monoclinic LaBaBS4 in P21/m; r²SCAN; bulk modulus: 46 GPa
trigonal SrBaAt4 in P-3m1, 1/1 superlattice; PET-MAD-S 1.6+D3(BJ) (machine-learned potential); bulk modulus: 11 GPa
monoclinic PtNi6Cr2 in C2/m; r²SCAN; bulk modulus: 198 GPa
tetragonal In2Ti in I41/amd; r²SCAN; bulk modulus: 87 GPa
hexagonal CoNbP in P-62m; MACE-MPA-0 (machine-learned potential); bulk modulus: 287 GPa
triclinic C30H22Co2N4O10 in P-1; r2SCAN+rVV10; bulk modulus: 21 GPa
monoclinic Ti3Cu2O8 in C2/m; r²SCAN; bulk modulus: 142 GPa
SrScZn4 in P6/mmm; r²SCAN; bulk modulus: 58 GPa
RbSnH in P21/m; PBEsol; bulk modulus: 14 GPa
FeHP2O7 in P21/c; r2SCAN+U; bulk modulus: 34 GPa
tetragonal SnAl2AuBa in I4mm; r²SCAN; bulk modulus: 61 GPa
orthorhombic Fe2CoTe3 in Imm2; r²SCAN; bulk modulus: 47 GPa
rock salt lithium fluoride; r²SCAN; bulk modulus: 78 GPa; vs lab value: bulk modulus 70 GPa (300 K)
Ca4TaSbN6 in C2; PET-OMat-S+D3(BJ) (machine-learned potential); bulk modulus: 114 GPa
tetragonal Sn2CdBeAs4 in I-42m; r2SCAN+rVV10; bulk modulus: 64 GPa
tetragonal CoYSi in P4/nmm; r²SCAN; bulk modulus: 96 GPa
tetragonal CuMnSc2C in P4/mmm; LDA (remark: not the ground state; doubtful); bulk modulus: 146 GPa
orthorhombic MnFeP2O8 in Pmn21; r2SCAN+U; bulk modulus: 53 GPa
tetragonal Bi2SnIn4Te in P-42m; r2SCAN+rVV10; bulk modulus: 38 GPa
hexagonal AuRhBa2As2 in P-6m2; r2SCAN+rVV10; bulk modulus: 69 GPa
triclinic NiNa2Si4O10 in P-1; r2SCAN+U; bulk modulus: 59 GPa
rhombohedral Ni12GdB6 in R-3m; r²SCAN; bulk modulus: 213 GPa
hexagonal HoGa2 (holmium digallide) in P6/mmm; r²SCAN; bulk modulus: 85 GPa
orthorhombic Mn2KHTe2 in Pmmn; r2SCAN+rVV10; bulk modulus: 20 GPa
orthorhombic AlIn2Pt2PdTi3 in Amm2; r²SCAN; bulk modulus: 150 GPa
tetragonal Al2Rh2NiFeTi2 in P-4m2; r²SCAN; bulk modulus: 185 GPa
tetragonal FeAl (iron monoaluminide) in P4/mmm; r²SCAN; bulk modulus: 110 GPa; vs lab value: FeAl (B2, Pm-3m): bulk modulus 150 GPa
orthorhombic InCo2Hf2 in Immm; r²SCAN; bulk modulus: 141 GPa
tetragonal Al5RhTa in P4/mmm; r²SCAN; bulk modulus: 140 GPa
cubic SnOsRuMn in F-43m; r²SCAN; bulk modulus: 220 GPa
Pb4Cu(SO4)2(OH)6 in P-1; r²SCAN; bulk modulus: 44 GPa
monoclinic IrLaB in P21/c; r²SCAN; bulk modulus: 117 GPa